- orthorhombic CaVO3 (space group Pnma): DFT-HSE06 maximum local magnetic moment 0.75 Bohr magnetons, magnetic polarization J 0.00 T, E(lowest non-FM order) − E(FM) -6 meV per magnetic atom
- Cl8 Hg2 K2 Pt1 (space group C2/m, #12): DFT-HSE06 calculated band-gap energy 3.22 eV
- ordered Mg0.25Cd0.5Zn0.25Te (space group I-4, #82), n-type carriers: r²SCAN + SOC 600 K Seebeck coefficient when doped to 1e+18 carriers per cubic centimeter -327 uV/K, 600 K Seebeck coefficient when doped to 1e+19 carriers per cubic centimeter -149 uV/K, 600 K Seebeck coefficient when doped to 1e+20 carriers per cubic centimeter -58 uV/K
- Al1 Ga2 Sc6 (space group Immm, #71): DFT-r2SCAN average volume per atom 21.6 A^3/atom
- Nb4Ni (space group Fmmm): DFT-r2SCAN average volume per atom 16.4 A^3/atom
- Ba1 Ga1 Pd2 Sn1 (space group P4/nmm, #129): DFT-r2SCAN E_f -0.72 eV per atom
- Co1 Ni5 S8 (space group F-43m, #216): DFT-r2SCAN magnetic polarization J 0.033 T, P(EF) -52 %
- AuGaS2 (space group Fdd2): DFT-r2SCAN average Bader charge of Au 0.17 e, average Bader charge of Ga 1.31 e, average Bader charge of S -0.74 e
- Cu1 Ga1 Mn1 Ni1 (space group F-43m, #216): DFT-r2SCAN magnetic polarization J 0.90 T, P(EF) 2 %
- Ag6Te2Se (space group C2/m), electrons: HSE06 + SOC 600 K Seebeck coefficient when doped to 1e+18 carriers per cubic centimeter -83 uV/K, 600 K Seebeck coefficient when doped to 1e+19 carriers per cubic centimeter -115 uV/K, 600 K Seebeck coefficient when doped to 1e+20 carriers per cubic centimeter -48 uV/K
- B2 Fe1 Ni5 O10 (space group Pmc21, #26): r²SCAN+U mh* (∥ c) 0.92 m0, effective mass of holes in the a direction 7.0 m0
- C12H22Br2MgN10O6 (space group P-1, #2): r²SCAN+rVV10 shifted to the HSE06 gap n(589 nm) at 27° from the a axis 1.52, principal refractive index at 589 nm (axis inclined 14° to c) 1.82, principal refractive index at 589 nm (51° from b) 1.94